Task: estimate the SevenNet-0 (machine-learned potential) result for LaLuAl2O6 (I-42m).
Answer: cell volume V 211.5 Å³, number of formula units Z 2 and volume per atom 10.58 Å³

Task: estimate the PBEsol+SOC result for UV2 (Fd-3m).
Answer: cell volume V (Z = 8) 374.5 Å³

Q: What does PBEsol give for LiB (Pmma)?
A: The unit cell volume (Z = 2) is 56.60 Å³.

Q: What does r2SCAN give for Sr2CuAuIn4 (Amm2)?
A: The unit-cell volume is 402.9 Å³ and the number of formula units Z is 2.